First-principles data

compound & space group & method & remark & result \\
\hline
Ba$_6$Te$_2$Se$_3$S & C2/m, no. 12 & r2SCAN + spin-orbit coupling & - & σ/τ at zero doping and T = 900 K 7.1e-05 ×10¹⁸ per Ω m s \\
BiInS & C2/m & r2SCAN + spin-orbit coupling & The undoped crystal's own electrons and holes change the coefficient by 10 μV/K or more up to 10¹⁹ per cm³ at 600 K and up to 10¹⁹ at 900 K, and the second set's often at heavier doping and lower temperature too. Those values hang on the gap, and on giving electrons and holes the same relaxation time. r2SCAN usually makes a gap too narrow. HSE06 gives these bands a gap of 0.41 eV & intrinsic conductivity per relaxation time σ/τ at 300 K along the least conductive axis 0.0016 ×10¹⁸ per Ω m s; intrinsic conductivity per relaxation time σ/τ at 600 K along the least conductive axis 0.086 ×10¹⁸ per Ω m s; intrinsic conductivity per relaxation time σ/τ at 900 K along the least conductive axis 0.38 ×10¹⁸ per Ω m s \\
Ba3CaBi2O9 & P-3m1 & r2SCAN + spin-orbit coupling & The undoped crystal's own electrons and holes change the coefficient by 10 μV/K or more up to 10¹⁹ per cm³ at 600 K and up to 10²⁰ at 900 K, and the second set's often at heavier doping and lower temperature too. Those values, of which some even have their sign reversed, hang on the gap, and on giving electrons and holes the same relaxation time. r2SCAN usually makes a gap too narrow. HSE06 gives these bands a gap of 1.38 eV & σ/τ at zero doping and T = 300 K 0.00012 ×10¹⁸ per Ω m s; σ/τ at zero doping and T = 600 K 0.064 ×10¹⁸ per Ω m s; σ/τ at zero doping and T = 900 K 0.62 ×10¹⁸ per Ω m s \\
InTeS & P2$_1$/c, no. 14 & r2SCAN + spin-orbit coupling & The undoped crystal's own electrons and holes change the coefficient by 10 μV/K or more up to 10¹⁹ per cm³ at 300 K, up to 10²⁰ at 600 K and up to 10²⁰ at 900 K, and the second set's often at heavier doping and lower temperature too. Those values hang on the gap, and on giving electrons and holes the same relaxation time. r2SCAN usually makes a gap too narrow. HSE06 gives these bands a gap of 0.46 eV & σ/τ at zero doping and T = 300 K 0.39 ×10¹⁸ per Ω m s; σ/τ at zero doping and T = 600 K 3.1 ×10¹⁸ per Ω m s; σ/τ at zero doping and T = 900 K 7.6 ×10¹⁸ per Ω m s \\
B32 LiGa & - & HSE06 + spin-orbit coupling & - & σ/τ at zero doping and T = 300 K 75 ×10¹⁸ per Ω m s; σ/τ at zero doping and T = 600 K 91 ×10¹⁸ per Ω m s; σ/τ at zero doping and T = 900 K 110 ×10¹⁸ per Ω m s \\
CuAu-ordered InAlAs2 & P-4m2 & r2SCAN + spin-orbit coupling & - & σ/τ at zero doping and T = 600 K 3e-05 ×10¹⁸ per Ω m s; σ/τ at zero doping and T = 900 K 0.0027 ×10¹⁸ per Ω m s \\
Ge2SeS & P21/m & r2SCAN + spin-orbit coupling & The undoped crystal's own electrons and holes change the coefficient by 10 μV/K or more up to 10¹⁸ per cm³ at 900 K, and the second set's often at heavier doping and lower temperature too. Those values hang on the gap, and on giving electrons and holes the same relaxation time. r2SCAN usually makes a gap too narrow. HSE06 gives these bands a gap of 1.52 eV & intrinsic conductivity per unit relaxation time (σ/τ) along the best-conducting principal axis at T = 600 K 0.00016 ×10¹⁸ per Ω m s; intrinsic conductivity per unit relaxation time (σ/τ) along the best-conducting principal axis at T = 900 K 0.015 ×10¹⁸ per Ω m s; second-largest principal value of intrinsic σ/τ at 600 K 7.4e-05 ×10¹⁸ per Ω m s; second-largest principal value of intrinsic σ/τ at 900 K 0.0077 ×10¹⁸ per Ω m s; intrinsic conductivity per relaxation time σ/τ at 600 K along the least conductive axis 5.9e-05 ×10¹⁸ per Ω m s; intrinsic conductivity per relaxation time σ/τ at 900 K along the least conductive axis 0.0067 ×10¹⁸ per Ω m s \\
gamma-PdCl$_2$ & - & r2SCAN + spin-orbit coupling & The undoped crystal's own electrons and holes change the coefficient by 10 μV/K or more up to 10¹⁸ per cm³ at 600 K and up to 10¹⁹ at 900 K, and the second set's often at heavier doping and lower temperature too. Those values, of which some even have their sign reversed, hang on the gap, and on giving electrons and holes the same relaxation time. r2SCAN usually makes a gap too narrow. HSE06 gives these bands a gap of 2.08 eV & intrinsic conductivity per unit relaxation time (σ/τ) along the best-conducting principal axis at T = 600 K 0.0054 ×10¹⁸ per Ω m s; intrinsic conductivity per unit relaxation time (σ/τ) along the best-conducting principal axis at T = 900 K 0.14 ×10¹⁸ per Ω m s; second-largest principal value of intrinsic σ/τ at 600 K 0.0030 ×10¹⁸ per Ω m s; second-largest principal value of intrinsic σ/τ at 900 K 0.070 ×10¹⁸ per Ω m s; intrinsic conductivity per relaxation time σ/τ at 600 K along the least conductive axis 0.0029 ×10¹⁸ per Ω m s; intrinsic conductivity per relaxation time σ/τ at 900 K along the least conductive axis 0.070 ×10¹⁸ per Ω m s \\
TaPtTe5 & Cmcm & r2SCAN + spin-orbit coupling & The undoped crystal's own electrons and holes change the coefficient by 10 μV/K or more up to 10²¹ per cm³ at 300 K, up to 10²¹ at 600 K and up to 10²¹ at 900 K, and the second set's often at heavier doping and lower temperature too. Those values, of which some even have their sign reversed, hang on the overlap, and on giving electrons and holes the same relaxation time. r2SCAN can close a real gap & intrinsic c-axis conductivity per unit relaxation time (σ$_c$/τ) at T = 300 K 130 ×10¹⁸ per Ω m s; intrinsic c-axis conductivity per unit relaxation time (σ$_c$/τ) at T = 600 K 130 ×10¹⁸ per Ω m s; intrinsic c-axis conductivity per unit relaxation time (σ$_c$/τ) at T = 900 K 130 ×10¹⁸ per Ω m s \\
Pt$_5$AlP & P4/mmm, no. 123 & HSE06 + spin-orbit coupling & - & σ/τ at zero doping and T = 300 K 190 ×10¹⁸ per Ω m s; σ/τ at zero doping and T = 600 K 190 ×10¹⁸ per Ω m s; σ/τ at zero doping and T = 900 K 200 ×10¹⁸ per Ω m s \\
filled skutterudite ThRu$_4$P$_{12}$ & - & r2SCAN + spin-orbit coupling & The undoped crystal's own electrons and holes change the coefficient by 10 μV/K or more up to 10¹⁸ per cm³ at 300 K, up to 10¹⁹ at 600 K and up to 10²⁰ at 900 K, and the second set's often at heavier doping and lower temperature too. Those values hang on the gap, and on giving electrons and holes the same relaxation time. r2SCAN usually makes a gap too narrow. HSE06 gives these bands a gap of 0.37 eV & σ/τ at zero doping and T = 300 K 0.078 ×10¹⁸ per Ω m s; σ/τ at zero doping and T = 600 K 1.3 ×10¹⁸ per Ω m s; σ/τ at zero doping and T = 900 K 3.8 ×10¹⁸ per Ω m s \\
SiAs4Se8 & F-43m & HSE06 + spin-orbit coupling & - & σ/τ at zero doping and T = 600 K 0.00090 ×10¹⁸ per Ω m s; σ/τ at zero doping and T = 900 K 0.039 ×10¹⁸ per Ω m s \\
ZnWN$_2$ & P6$_3$mc, no. 186 & HSE06 + spin-orbit coupling & - & σ/τ at zero doping and T = 300 K 0.0021 ×10¹⁸ per Ω m s; σ/τ at zero doping and T = 600 K 0.18 ×10¹⁸ per Ω m s; σ/τ at zero doping and T = 900 K 1.0 ×10¹⁸ per Ω m s \\
Ag2Sc2ZrS6 & P-31m & r2SCAN + spin-orbit coupling & The undoped crystal's own electrons and holes change the coefficient by 10 μV/K or more up to 10¹⁸ per cm³ at 900 K, and the second set's often at heavier doping and lower temperature too. Those values hang on the gap, and on giving electrons and holes the same relaxation time. r2SCAN usually makes a gap too narrow. HSE06 gives these bands a gap of 1.69 eV & ratio of a-axis electrical conductivity to relaxation time at 600 K without doping 0.00029 ×10¹⁸ per Ω m s; ratio of a-axis electrical conductivity to relaxation time at 900 K without doping 0.020 ×10¹⁸ per Ω m s; intrinsic c-axis conductivity per unit relaxation time (σ$_c$/τ) at T = 600 K 0.00036 ×10¹⁸ per Ω m s; intrinsic c-axis conductivity per unit relaxation time (σ$_c$/τ) at T = 900 K 0.024 ×10¹⁸ per Ω m s \\
hexagonal antiperovskite Ba$_3$BiN & - & r2SCAN + spin-orbit coupling & The undoped crystal's own electrons and holes change the coefficient by 10 μV/K or more up to 10¹⁸ per cm³ at 900 K, and the second set's often at heavier doping and lower temperature too. Those values hang on the gap, and on giving electrons and holes the same relaxation time. r2SCAN usually makes a gap too narrow. HSE06 gives these bands a gap of 0.99 eV & σ/τ at zero doping and T = 600 K 0.0024 ×10¹⁸ per Ω m s; σ/τ at zero doping and T = 900 K 0.056 ×10¹⁸ per Ω m s \\
Bi2Se2S & Immm & r2SCAN + spin-orbit coupling & The undoped crystal's own electrons and holes change the coefficient by 10 μV/K or more up to 10¹⁹ per cm³ at 300 K, up to 10²⁰ at 600 K and up to 10²⁰ at 900 K, and the second set's often at heavier doping and lower temperature too. Those values, of which some even have their sign reversed, hang on the gap, and on giving electrons and holes the same relaxation time. r2SCAN usually makes a gap too narrow. HSE06 gives these bands a gap of 0.10 eV & σ/τ at zero doping and T = 300 K 0.67 ×10¹⁸ per Ω m s; σ/τ at zero doping and T = 600 K 3.5 ×10¹⁸ per Ω m s; σ/τ at zero doping and T = 900 K 9.0 ×10¹⁸ per Ω m s \\
LiDyGe & P$\bar{6}$2m, no. 189 & r2SCAN + spin-orbit coupling & The undoped crystal's own electrons and holes change the coefficient by 10 μV/K or more up to 10²⁰ per cm³ at 300 K, up to 10²⁰ at 600 K and up to 10²¹ at 900 K, and the second set's often at heavier doping and lower temperature too. Those values, of which some even have their sign reversed, hang on the overlap, and on giving electrons and holes the same relaxation time. r2SCAN can close a real gap. In the DFT code and without spin-orbit coupling, HSE06 gives these bands no gap & σ/τ at zero doping and T = 300 K 11 ×10¹⁸ per Ω m s; σ/τ at zero doping and T = 600 K 16 ×10¹⁸ per Ω m s; σ/τ at zero doping and T = 900 K 22 ×10¹⁸ per Ω m s \\
InSe$_2$ & C2/m, no. 12 & r2SCAN + spin-orbit coupling & The undoped crystal's own electrons and holes change the coefficient by 10 μV/K or more up to 10¹⁸ per cm³ at 600 K and up to 10¹⁹ at 900 K, and the second set's often at heavier doping and lower temperature too. Those values, of which some even have their sign reversed, hang on the gap, and on giving electrons and holes the same relaxation time. r2SCAN usually makes a gap too narrow. HSE06 gives these bands a gap of 0.87 eV & σ/τ at zero doping and T = 300 K 8.8e-05 ×10¹⁸ per Ω m s; σ/τ at zero doping and T = 600 K 0.036 ×10¹⁸ per Ω m s; σ/τ at zero doping and T = 900 K 0.34 ×10¹⁸ per Ω m s \\
AgPtAsS$_2$ & Cmc2$_1$, no. 36 & HSE06 + spin-orbit coupling & - & σ/τ at zero doping and T = 600 K 0.0062 ×10¹⁸ per Ω m s; σ/τ at zero doping and T = 900 K 0.11 ×10¹⁸ per Ω m s \\
Ba$_3$Al$_2$P$_4$ & C2/c, no. 15 & r2SCAN + spin-orbit coupling & - & intrinsic conductivity per unit relaxation time (σ/τ) along the best-conducting principal axis at T = 900 K 0.0021 ×10¹⁸ per Ω m s; second-largest principal value of intrinsic σ/τ at 900 K 0.0011 ×10¹⁸ per Ω m s; intrinsic conductivity per relaxation time σ/τ at 900 K along the least conductive axis 0.00094 ×10¹⁸ per Ω m s \\
Sn$_5$O$_6$ & P2$_1$/c, no. 14 & r2SCAN + spin-orbit coupling & - & σ/τ at zero doping and T = 900 K 0.00019 ×10¹⁸ per Ω m s \\
Ca$_2$Sb$_2$O$_2$Se$_3$ & C2/m, no. 12 & r2SCAN + spin-orbit coupling & The undoped crystal's own electrons and holes change the coefficient by 10 μV/K or more up to 10¹⁸ per cm³ at 600 K and up to 10¹⁹ at 900 K, and the second set's often at heavier doping and lower temperature too. Those values hang on the gap, and on giving electrons and holes the same relaxation time. r2SCAN usually makes a gap too narrow. HSE06 gives these bands a gap of 0.63 eV & intrinsic conductivity per unit relaxation time (σ/τ) along the best-conducting principal axis at T = 300 K 0.0014 ×10¹⁸ per Ω m s; intrinsic conductivity per unit relaxation time (σ/τ) along the best-conducting principal axis at T = 600 K 0.21 ×10¹⁸ per Ω m s; intrinsic conductivity per unit relaxation time (σ/τ) along the best-conducting principal axis at T = 900 K 1.4 ×10¹⁸ per Ω m s; second-largest principal value of intrinsic σ/τ at 300 K 0.00058 ×10¹⁸ per Ω m s; second-largest principal value of intrinsic σ/τ at 600 K 0.092 ×10¹⁸ per Ω m s; second-largest principal value of intrinsic σ/τ at 900 K 0.68 ×10¹⁸ per Ω m s \\
V$_2$Mo$_2$O$_{11}$ & R$\bar{3}$m, no. 166 & HSE06 + spin-orbit coupling & - & ratio of a-axis electrical conductivity to relaxation time at 900 K without doping 0.00040 ×10¹⁸ per Ω m s; intrinsic c-axis conductivity per unit relaxation time (σ$_c$/τ) at T = 900 K 0.00011 ×10¹⁸ per Ω m s \\
Ag$_3$SeO$_3$F$_3$ & R3, no. 146 & HSE06 + spin-orbit coupling & - & ratio of a-axis electrical conductivity to relaxation time at 600 K without doping 0.0015 ×10¹⁸ per Ω m s; ratio of a-axis electrical conductivity to relaxation time at 900 K without doping 0.055 ×10¹⁸ per Ω m s; intrinsic c-axis conductivity per unit relaxation time (σ$_c$/τ) at T = 600 K 0.0014 ×10¹⁸ per Ω m s; intrinsic c-axis conductivity per unit relaxation time (σ$_c$/τ) at T = 900 K 0.051 ×10¹⁸ per Ω m s \\